DFT results

compound; space group; method; largest site-resolved magnetic moment [Bohr magnetons]; volume magnetization μ_0M [T]; energy gain of the FM state over the most stable alternative spin configuration [meV per magnetic atom]
Ni3O4; Cmmm, #65; r²SCAN+U; 1.66; 0.00; -105